Calculated properties

zinc-blende GaAs in F-43m, Be on Ga's site next to Mg on Ga's site
functional: HSE06
binding energy for Fermi level at the valence band maximum (positive if bound): -0.27 eV
binding energy for Fermi level in the middle of the gap (positive if bound): -0.27 eV
binding energy for Fermi level at the conduction band minimum (positive if bound): -0.27 eV
binding energy for neutral defects (positive if bound): -0.27 eV

β-Ga$_{2}$O$_{3}$ in C2/m, Li–Al complex (LiGa–AlGa)
functional: PBE0
binding energy for Al$_{Ga}^{×}$ + Li$_{Ga}^{•}$ → (Al$_{Ga}$–Li$_{Ga}$)$^{•}$ (positive if bound): 0.06 eV
binding energy for Al$_{Ga}^{×}$ + Li$_{Ga}^{×}$ → (Al$_{Ga}$–Li$_{Ga}$)$^{×}$ (positive if bound): -0.02 eV
binding energy for Al$_{Ga}^{×}$ + Li$_{Ga}$′ → (Al$_{Ga}$–Li$_{Ga}$)′ (positive if bound): -0.01 eV
binding energy for Al$_{Ga}^{×}$ + Li$_{Ga}$′′ → (Al$_{Ga}$–Li$_{Ga}$)′′ (positive if bound): 0.03 eV

diamond-cubic Ge in Fd-3m, S on Ge's site next to interstitial F
functional: HSE06
binding energy for Fermi level at the valence band maximum (positive if bound): 0.94 eV
binding energy for Fermi level in the middle of the gap (positive if bound): 1.10 eV
binding energy for Fermi level at the conduction band minimum (positive if bound): 0.45 eV
binding energy for neutral defects (positive if bound): 1.18 eV

ordered Hf$_{0.5}$Zr$_{0.5}$O$_{2}$ in Pc, Ti–F complex (TiHf–FO), compositionally ordered alloy
functional: HSE06
binding energy for Fermi level in the middle of the gap (positive if bound): 0.16 eV
binding energy for Fermi level at the conduction band minimum (positive if bound): 0.18 eV
binding energy for neutral defects (positive if bound): 2.06 eV